{"formula": "Li₇Zn", "sg": "P-6m2", "xc": "PW91", "remark": "doubtful: it includes the strain energy of another functional's geometry", "ΔE_mix vs. P63/mmc Li and P63/mmc Zn [meV per atom]": -54.98}